DFT results

DFT-r2SCAN gives Y2NiAl4Ge2 (I4/mmm) a reflectance at a wavelength of 450 nm of 50 %, a reflectance at a wavelength of 550 nm of 46 %, a reflectance at a wavelength of 633 nm of 48 % and a reflectance at a wavelength of 650 nm of 48 %.
DFT-r2SCAN gives AlRuCoMn (F-43m, No. 216) a reflectance at a wavelength of 450 nm of 52 %, a reflectance at a wavelength of 550 nm of 52 %, a reflectance at a wavelength of 633 nm of 53 % and a reflectance at a wavelength of 650 nm of 52 %.
DFT-r2SCAN predicts that Hf5Ge3P (P63/mcm, No. 193) has a reflectance at a wavelength of 450 nm of 48 %, a reflectance at a wavelength of 550 nm of 51 %, a reflectance at a wavelength of 633 nm of 50 % and a reflectance at a wavelength of 650 nm of 50 %.
DFT-r2SCAN predicts that SnRu5Sc6 (Immm, No. 71) has a reflectance at a wavelength of 450 nm of 41 %, a reflectance at a wavelength of 550 nm of 45 %, a reflectance at a wavelength of 633 nm of 48 % and a reflectance at a wavelength of 650 nm of 50 %.
DFT-r2SCAN gives Zn3Au5 (Cmmm, No. 65) a reflectance at a wavelength of 450 nm of 61 %, a reflectance at a wavelength of 550 nm of 68 %, a reflectance at a wavelength of 633 nm of 77 % and a reflectance at a wavelength of 650 nm of 78 %.
DFT-r2SCAN gives MoScC2 (P63/mmc, No. 194) a reflectance at a wavelength of 450 nm of 41 %, a reflectance at a wavelength of 550 nm of 46 %, a reflectance at a wavelength of 633 nm of 45 % and a reflectance at a wavelength of 650 nm of 44 %.
DFT-r2SCAN predicts that Pt6Ba2SiSb (C2/m, No. 12) has a reflectance at a wavelength of 450 nm of 52 %, a reflectance at a wavelength of 550 nm of 54 %, a reflectance at a wavelength of 633 nm of 54 % and a reflectance at a wavelength of 650 nm of 54 %.
DFT-r2SCAN predicts that La3Ir7Ge2 (R-3m) has a reflectance at a wavelength of 450 nm of 55 %, a reflectance at a wavelength of 550 nm of 63 %, a reflectance at a wavelength of 633 nm of 65 % and a reflectance at a wavelength of 650 nm of 65 %.
DFT-r2SCAN predicts that SnMn4Ti (F-43m, No. 216) has a reflectance at a wavelength of 450 nm of 57 %, a reflectance at a wavelength of 550 nm of 59 %, a reflectance at a wavelength of 633 nm of 65 % and a reflectance at a wavelength of 650 nm of 65 %.
DFT-r2SCAN gives ZnPd4Mg2Y (R-3m, No. 166) a reflectance at a wavelength of 450 nm of 43 %, a reflectance at a wavelength of 550 nm of 59 %, a reflectance at a wavelength of 633 nm of 65 % and a reflectance at a wavelength of 650 nm of 65 %.
DFT-r2SCAN gives In2ZnMgBa (I-4m2, No. 119) a reflectance at a wavelength of 450 nm of 52 %, a reflectance at a wavelength of 550 nm of 59 %, a reflectance at a wavelength of 633 nm of 56 % and a reflectance at a wavelength of 650 nm of 55 %.
DFT-r2SCAN gives ZrScB24 (R-3m, No. 166) a reflectance at a wavelength of 450 nm of 36 %, a reflectance at a wavelength of 550 nm of 28 %, a reflectance at a wavelength of 633 nm of 18 % and a reflectance at a wavelength of 650 nm of 15 %.
DFT-r2SCAN predicts that TiPd5Au2 (I4/mmm) has a reflectance at a wavelength of 450 nm of 65 %, a reflectance at a wavelength of 550 nm of 67 %, a reflectance at a wavelength of 633 nm of 71 % and a reflectance at a wavelength of 650 nm of 71 %.
DFT-r2SCAN predicts that ε-Cu3Sn (Cmcm) has a reflectance at a wavelength of 450 nm of 61 %, a reflectance at a wavelength of 550 nm of 57 %, a reflectance at a wavelength of 633 nm of 50 % and a reflectance at a wavelength of 650 nm of 50 %.
DFT-r2SCAN gives AgCaAs (P-62m, No. 189) a reflectance at a wavelength of 450 nm of 47 %, a reflectance at a wavelength of 550 nm of 40 %, a reflectance at a wavelength of 633 nm of 36 % and a reflectance at a wavelength of 650 nm of 36 %.
r²SCAN+rVV10 gives SrRhSb2 (Cmcm) a reflectance at a wavelength of 450 nm of 41 %, a reflectance at a wavelength of 550 nm of 45 %, a reflectance at a wavelength of 633 nm of 48 % and a reflectance at a wavelength of 650 nm of 48 %.